1. Sc2Ru3Co intermetallic in R-3m, No. 166: LDA unit cell volume (hexagonal axes, 18 atoms) 264.9 Å³
2. titanium copper boride (TiCuB) in R-3m, No. 166: r2SCAN unit cell volume (hexagonal axes, 18 atoms) 208.8 Å³
3. Au4In3Sn3 intermetallic in P2/c, No. 13: PET-OMat-S (machine-learned potential) conventional cell volume (Z = 2) 497.3 Å³
4. barium gold germanide (BaAuGe2) in Cmcm, No. 63: SevenNet-0 (machine-learned potential) unit cell volume 407.0 Å³, number of formula units Z 4, volume per atom 25.44 Å³
5. HfTaCu in P4/nmm: r2SCAN volume of the conventional unit cell (Z = 2) 102.8 Å³, volume per atom 17.14 Å³
6. ZrNi4Cd intermetallic in F-43m, No. 216: r2SCAN unit-cell volume 319.0 Å³, number of formula units Z 4, volume per atom 13.29 Å³
7. Y4NS3 in I4/mmm, No. 139: PET-MAD-S 1.6 (machine-learned potential) volume of the conventional unit cell 315.1 Å³, number of formula units Z 2
8. NbSnMo2S8 in P-6m2: rVV10 cell volume (12 atoms) 240.0 Å³
9. strontium hafnium selenide in Pm-3m, No. 221: PBEsol volume of the conventional unit cell 137.0 Å³, number of atoms in the cell 5, volume per atom 27.41 Å³
10. neodymium aluminate perovskite in R-3c, No. 167: r2SCAN+rVV10 conventional cell volume (hexagonal axes, 30 atoms) 315.6 Å³
11. TiC in P63/mmc: PET-MAD-S 1.6 (machine-learned potential) unit cell volume 43.01 Å³, number of formula units Z 2
12. silver zinc gallium oxide (AgZn2GaO4) in P2/m, No. 10: PET-OMat-S (machine-learned potential) unit-cell volume (Z = 1) 94.48 Å³
13. SnPbSeTe in Pmn21, No. 31: r2SCAN+rVV10 unit-cell volume (8 atoms) 246.6 Å³
14. gallium arsenate in C2221, No. 20: MS2 cell volume 349.8 Å³, number of formula units Z 4
15. calcium copper germanide (Ca2Cu2Ge) in C2/c, No. 15: r2SCAN unit cell volume 397.4 Å³, number of formula units Z 4, volume per atom 19.87 Å³
16. Co3Ag2Cu intermetallic in P3m1, No. 156: MACE-MPA-0 (machine-learned potential) volume of the unit cell (Z = 2) 164.4 Å³